Computed values

When spinel zinc ferrite (Fd3̄m) is calculated with r2SCAN+U, the unit cell volume is 603.1 Å³ and the number of formula units Z is 8.

We ran rMS-RPBEl on tetragonal ZnCoTa₂ (P4/mmm) and found that its volume of the unit cell (4 atoms) is 59.01 Å³.

When tetragonal AlScRb₂F₄Cl₄ (I4/mmm) is calculated with PET-MAD-S 1.6 (machine-learned potential), the cell volume V is 506.9 Å³ and the number of atoms in the cell is 24.

We ran PBE+D3(BJ) on monoclinic PtSnS₂Se₂ (P2/m) and found that its unit cell volume is 129.6 Å³ and its number of formula units Z is 1.

When delta-AuSn (P63/mmc) is calculated with WC, the cell volume V (4 atoms) is 91.80 Å³ and the volume per atom is 22.95 Å³.

When magnesium aluminate spinel (Fd3̄m) is calculated with PET-MAD-S 1.6 (machine-learned potential), the volume of the unit cell (56 atoms) is 527.0 Å³.

When tetragonal MnLi₂OTe (P4/mmm) is calculated with DFT (PBE), the unit cell volume (5 atoms) is 73.25 Å³.

When Ir4SiGe (P-6m2) is calculated with MACE-MPA-0 (machine-learned potential), the unit cell volume (6 atoms) is 85.33 Å³.

We ran DFT (PBEsol) on wurtzite SiGe (P63mc) and found that its volume of the conventional unit cell is 84.73 Å³ and its number of formula units Z is 2.

When monoclinic WP₅O₁₅ (P2₁/m) is calculated with r2SCAN+U+rVV10, the unit-cell volume (42 atoms) is 579.6 Å³.

We ran PET-OMAD-S (machine-learned potential) on rhombohedral Ti₂Hf₂C₃N (R3m) and found that its volume of the conventional unit cell (hexagonal axes) is 262.2 Å³ and its number of formula units Z is 3.

We ran DFT (r2SCAN) on Pt2Mo-type Ni₂Mo and found that its conventional cell volume (6 atoms) is 72.09 Å³.

We ran rev-vdW-DF2 on orthorhombic B₈N₇Sb (Fmm2) and found that its unit cell volume is 669.5 Å³ and its number of formula units Z is 4.

When tetragonal ScMg₂Ge (P4/mmm) is calculated with hybrid DFT (HSE06), the cell volume V (4 atoms) is 77.68 Å³.

When tetragonal Au₂F (P4/nmm) is calculated with DFT (r2SCAN), the unit-cell volume is 95.10 Å³ and the number of atoms in the cell is 6.

When tetragonal Mn₃Nb₂Ta (P4/mmm) is calculated with DFT (PBEsol), the volume of the unit cell (6 atoms) is 83.37 Å³.

We ran r2SCAN+D4 on triclinic NbSiS₂Br₆ (P1̄) and found that its volume of the unit cell (Z = 2) is 626.8 Å³.

We ran DFT (PBEsol) on HfRhPtPd (Pmmm) and found that its volume of the unit cell is 61.24 Å³ and its number of formula units Z is 1.

When LiRhGe (P4/nmm) is calculated with DFT (r2SCAN), the conventional cell volume is 100.4 Å³ and the number of atoms in the cell is 6.

When monoclinic TiZrGeSi₃ (C2) is calculated with DFT (PBEsol), the conventional cell volume is 185.6 Å³ and the number of atoms in the cell is 12.

We ran DFT (r2SCAN) on tetragonal La₅Si₃ (I4/mcm) and found that its unit cell volume is 906.2 Å³, its number of formula units Z is 4 and its volume per atom is 28.32 Å³.

We ran DFT (PBEsol) on rhombohedral FeNb₂C (R3̄m) and found that its conventional cell volume (hexagonal axes) is 158.8 Å³ and its number of atoms in the cell is 12.

We ran optPBE-vdW on monoclinic RhCo₂Nb₃ (Cm) and found that its volume of the unit cell (24 atoms) is 356.3 Å³.

We ran DFT (PBEsol) on orthorhombic Hf₂CAl (Imm2) and found that its conventional cell volume (Z = 2) is 121.7 Å³ and its volume per atom is 15.21 Å³.

We ran DFT (PBEsol) on TiRhPt (Imm2) and found that its volume of the unit cell is 87.46 Å³ and its number of atoms in the cell is 6.

We ran DFT (r2SCAN) on hexagonal Li₂CsSb (P6₃/mmc) and found that its cell volume V (Z = 2) is 260.1 Å³ and its volume per atom is 32.51 Å³.

We ran DFT (PBE) on A15 niobium-germanium and found that its volume of the conventional unit cell (Z = 2) is 137.4 Å³.

When ZrNbFe3Co (R3m) is calculated with PET-OMat-S (machine-learned potential) (remark: not the ground state), the unit cell volume (hexagonal axes, 18 atoms) is 246.0 Å³.

When orthorhombic Sc₂SeS₂ (Fdd2) is calculated with PET-MAD-S 1.6 (machine-learned potential), the unit cell volume (Z = 16) is 1782 Å³.

We ran hybrid DFT (HSE06) on tetragonal Mo₃Ta₂ (I4/mmm) and found that its unit cell volume (10 atoms) is 163.1 Å³.

We ran DFT (r2SCAN) on cubic strontium titanate (Pm3̄m) and found that its conventional cell volume is 59.93 Å³ and its number of formula units Z is 1.

When tetragonal LiKTe (P4/nmm) is calculated with DFT (r2SCAN), the volume of the conventional unit cell (Z = 2) is 180.4 Å³.